With r²SCAN + spin-orbit coupling, we obtain for tetragonal CoPdP in No. 129 (remark: The undoped crystal's own electrons and holes change the coefficient by 10 μV/K or more up to 10²¹ per cm³ at 300 K, up to 10²¹ at 600 K and up to 10²¹ at 900 K, and the second set's often at heavier doping and lower temperature too. Those values, of which some even have their sign reversed, hang on the overlap, and on giving electrons and holes the same relaxation time. r2SCAN can close a real gap. HSE06 gives these bands no gap) an intrinsic Seebeck coefficient at 300 K with DOS scattering of 24 uV/K, an intrinsic Seebeck coefficient at 600 K with DOS scattering of 35 uV/K and an intrinsic Seebeck coefficient at 900 K with DOS scattering of 29 uV/K.
With r²SCAN shifted to the HSE06 gap, we obtain for BaAl₂Ge₂O₈ feldspar a direct absorption onset at α = 1 μm⁻¹ of 6.42 eV, a theoretical absorption threshold measured from the band-gap energy of 0.49 eV, a direct absorption onset at α = 10 μm⁻¹ of 7.04 eV, an absorption coefficient at 589 nm from direct transitions of 0.00 per μm and a limiting efficiency of a 0.5-micrometre-thick solar cell based on the direct absorption spectrum of 0.0 %.
With r2SCAN meta-GGA, we obtain for monoclinic La₅Y₅Sc₂ in No. 12 a number of electrons in occupied 3d states per Sc atom of 1.6 and a centre of gravity of the occupied Sc 3d states with respect to the Fermi energy of -0.72 eV.
With HSE06 + spin-orbit coupling, we obtain for electrons in the conduction band of monoclinic Bi₂WO₆ in No. 12 a Seebeck coefficient at 900 K and a carrier concentration of 1e+18 cm⁻³ of -757 uV/K, a Seebeck coefficient at 900 K and a carrier concentration of 1e+19 cm⁻³ of -558 uV/K, a Seebeck coefficient at 900 K and a carrier concentration of 1e+20 cm⁻³ of -360 uV/K and a Seebeck coefficient at 900 K and a carrier concentration of 1e+21 cm⁻³ of -161 uV/K.
With r²SCAN+U, we obtain for LiAgCo2F8 in Cmmm a zz component of the Li electric-field-gradient tensor in its principal axis system of -0.084 ×10²¹ V/m², an electric field gradient asymmetry η at the lithium nucleus of 0.00, an unsigned quadrupole coupling constant (QCC) of Li of 0.081 MHz, a highest-frequency Li NQR line of 0.041 MHz, a zz component of the Ag electric-field-gradient tensor in its principal axis system of -6.44 ×10²¹ V/m² and an electric field gradient asymmetry η at the silver nucleus of 0.55.
With r2SCAN meta-GGA, we obtain for Si₀.₉₁Al₀.₀₉O₁.₉₅₅ glass (remark: a learned potential made the glass) a theoretical electronic band gap taking tail states into account of 5.206 eV.
With HSE06 hybrid DFT, we obtain for C12H34Cl6O14Tb2 in P-1 (remark: 4f levels left out) a theoretical minimum direct band gap of 6.96 eV.
With r²SCAN+SOC, we obtain for Cu2CdSiSTe2Se in Cm (+3.6% shear strain between [100] and [010]) a theoretical direct gap Eg,dir of 0.578 eV.
With r2SCAN meta-GGA, we obtain for Ca2Au2InAl3 in Cm an interband ε2 at 3 eV of 15 and an interband ε2 at 5 eV of 4.7.
Calculations on monoclinic Pb₂CdO₂Cl₂ in No. 12 with r²SCAN and r²SCAN+rVV10 yield a static dielectric constant of 15.1.
Calculations on rhombohedral ordered GeTe₀.₅Se₀.₅ in No. 160 (at T = 600 K) with r²SCAN+rVV10 yield a lattice component of thermal conductivity (κl) of 1.4 W/m-K, an isotopically pure κph of 1.4 W/m-K, a lattice thermal conductivity at a grain size of 100 nm of 1.2 W/m-K, a lattice component of thermal diffusivity of 0.89 mm²/s, an isochoric heat capacity per unit volume of 1.53 MJ/(m³ K) and a heat-capacity-weighted anharmonic phonon linewidth as a percentage of frequency of 4.2.
With DFT (PBEsol), we obtain for PtNiCuRu in Imm2 an isotropic shear modulus μ (Hill approximation) of 87.65 GPa, a Young's modulus (Voigt–Reuss–Hill average) of 235.7 GPa, a Γ-point frequency of the computational cell's topmost phonon branch of 249.4 cm-1, a PtNiCu₂–PtNiRu₂ mixing energy (P4mm endmembers as reference) of 134.8 meV atom⁻¹, a Poisson's ratio from the Hill-averaged bulk and shear moduli of 0.344 and an isotropic aggregate VP of 5.186 km s⁻¹.